Calculated properties

We ran DFT (r2SCAN) on La3Ni3Sn (space group P63/m) and found that its La-5d N(E_F) per eV per La atom is 0.59, its La-4f N(E_F) per eV per La atom is 0.056, its Ni-3d N(E_F) per eV per Ni atom is 0.36, its Sn-5s N(E_F) per eV per Sn atom is 0.016 and its Sn-5p N(E_F) per eV per Sn atom is 0.49.
We ran r2SCAN+rVV10 on WMo3Te2S6 (space group P-6m2) (at T = 300 K) and found that its phonon frequency at 50% of cumulative κ_lat (grain size 100 nm) is 108 cm-1 and its phonon frequency at 90% of cumulative κ_lat (grain size 100 nm) is 161 cm-1.
We ran HSE06+BSE on CaMgSF2 (space group P4mm) (in the SrMgSF2 lattice) and found that its exciton binding energy (lowest direct state) is 0.454 eV, its spectral position of the lowest-energy bright exciton is 3.916 eV and its n(589 nm) with excitonic effects is 1.986.
When neodymium orthoferrite (space group Pnma) (at T = 600 K) is calculated with r2SCAN+U, the a-axis lattice thermal conductivity is 2.7 W/m-K, the lattice contribution to the b-axis thermal conductivity is 3.4 W/m-K and the lattice thermal conductivity κ_l in the c direction is 3.4 W/m-K.
We ran r2SCAN+rVV10 shifted to the HSE06 gap on UI2Br2 (space group C2/c) and found that its index of refraction at 30° to the a-axis for a wavelength of 589 nm is 2.19, its n (E ∥ b, λ = 589 nm) is 2.41 and its principal index of refraction at λ = 589 nm with vibration direction 29° from c is 2.52.
When Ca2NiPtO6 (calcium nickel platinum oxide) (space group P2_1/c) (at T = 300 K) is calculated with r2SCAN+U (remark: metallic, and in good metals electrons carry most of the heat; the lattice part leaves out scattering by electrons, so may be too high), the a-axis κ_ph within one 100 nm crystallite is 2.7 W/m-K, the single-grain lattice thermal conductivity κ_l (b axis, 100 nm grain) is 3.1 W/m-K and the c-axis κ_ph within one 100 nm crystallite is 3.0 W/m-K.
When Hf4FeC3 (hafnium iron carbide) (space group P6_3/mmc) (double counting: fixed, bands: r2scan, kelvin: 600) is calculated with r2SCAN+DMFT at 600 K with a fixed double counting, paramagnetic, the E_g (DMFT, paramagnetic) is 0.0 eV, the maximum persistent local magnetic moment along one axis in the paramagnetic state (DMFT) is 0.91 μ_B and the largest instantaneous local magnetic moment along one axis from DMFT is 1.93 μ_B.
When amorphous In67Sn18Zn9Al6 oxide is calculated with r2SCAN+rVV10 (remark: a learned potential made the glass; this method failed its lab check; its conductivities tend to be low), the k_AF (T = 100 K) is 0.443 W/m-K, the k_AF (T = 150 K) is 0.588 W/m-K, the k_AF (T = 200 K) is 0.690 W/m-K, the k_AF (T = 250 K) is 0.760 W/m-K, the k_AF (T = 400 K) is 0.866 W/m-K and the k_AF (T = 500 K) is 0.897 W/m-K.
We ran r2SCAN+rVV10 on a film of HfN(100) on LaAsTe(001) and found that its minimum interfacial distance is 2.88 Å and its interfacial dipole energy is -1.50 eV.
When the (11-20) surface plane of Sr7Sn(BO3)6 (space group R-3) is calculated with DFT (r2SCAN), the surface formation energy is 0.94 J m-2.
When Na3NdTm2Se6 (sodium neodymium thulium selenide) (space group C2/m) is calculated with r2SCAN+rVV10, the electron effective mass along a is 0.45 m_0, the electron effective mass m_e* along the b direction is 0.45 m_0 and the m_e* (⊥ ab) is 0.66 m_0.
We ran DFT (r2SCAN) on BaIrGe (space group P213) and found that its Drude plasma energy ħΩ_p is 2.86 eV, its RMS Fermi velocity is 3.18 ×10⁵ m/s and its ρλ is 22.1 ×10⁻¹⁶ Ω m².
We ran hybrid DFT (HSE06) on HfSnCl6 (hafnium tin chloride) (space group P-31c) and found that its calculated min. direct gap is 4.21 eV, its calculated electronic band gap E_g with SOC included is 4.09 eV and its calculated E_g^dir (with SOC) is 4.13 eV.
When ScMnCoC2 (scandium manganese cobalt carbide) (space group I-4m2) is calculated with DFT (r2SCAN), the unscreened free-carrier plasma energy ħω_p is 4.06 eV, the lowest of the three principal unscreened plasma energies is 3.90 eV, the lowest plasmon excitation energy is 13.87 eV, the solar energy absorption of an opaque layer is 48 %, the visible transmittance T_vis at a film thickness of 10 nm is 25 % and the bandwidth of hyperbolic dispersion is 0.00 eV.
When La2HfN2S2 (space group I4/mmm) is calculated with hybrid DFT (HSE06) (remark: doubtful: it includes the strain energy of another functional's geometry), the ΔE_f is -2.10 eV/atom.
When an interstitial H atom in Zn4Se3S (space group R3m) is calculated with hybrid DFT (HSE06), the (1+/1−) level relative to the valence band maximum is 1.69 eV and the (1+/1−) level's depth below the conduction band minimum is 0.79 eV.
When K2PbZr3O8 (potassium lead zirconium oxide) (space group R3m) is calculated with DFT (r2SCAN), the m_n* parallel to the (001) plane is 1.8 m_0 and the m_e* along c is 2.2 m_0.
We ran r2SCAN+DMFT at 600 K with a fixed double counting on CrRu (space group Pmma) (double counting: fixed, bands: r2scan, kelvin: 600) and found that its magnetic-ion contribution to the states at the poorer edge of the DMFT gap (0 if there is no gap or a wide band sets it) is 0.00 %.
We ran hybrid DFT (HSE06) on the Fe-Ru-Ga compound Fe3RuGa12 (space group Amm2) and found that its ΔE_f is -0.09 eV/atom.
We ran DFT (r2SCAN) on the Sr-Cu-Sn compound Sr3Cu4Sn4 (space group I-43m) and found that its wavelength at the reflectance minimum is 410 nm and its minimum reflectance of the dip is 45 %.
When ZrF4 (space group P21/c) (at 300 K) is calculated with DFT (r2SCAN), the a-axis lattice thermal conductivity is 4.8 W/m-K, the lattice contribution to the b-axis thermal conductivity is 4.5 W/m-K and the lattice thermal conductivity κ_l in the c direction is 3.6 W/m-K.
We ran hybrid DFT (HSE06) on S 2p3/2 core electrons in lead sulfide (space group Cmcm) and found that its VBM-referenced binding energy (BE) is 159.88 eV.
When AgCrGeSe3 (space group Cmcm) is calculated with DFT (r2SCAN), the maximum integrated spin magnetization within an atomic sphere is 2.89 μ_B, the splitting between spin-up and spin-down bands averaged over the top 1 eV of filled states is 0.042 eV, the mean spin splitting ⟨ΔE_s⟩ of the empty bands (lowest 1 eV) is 0.052 eV and the total energy of the lowest non-AM ordering minus that of the lowest AM ordering is 0.7 meV per magnetic atom.
We ran DFT (r2SCAN) on InAlN2 (indium aluminum nitride) (space group Pna2_1) (at T = 600 K) and found that its median heat-carrier MFP is 210 nm, its median v_g (heat carriers) is 3.6 km s⁻¹ and its median relaxation time τ of the heat carriers is 51 ps.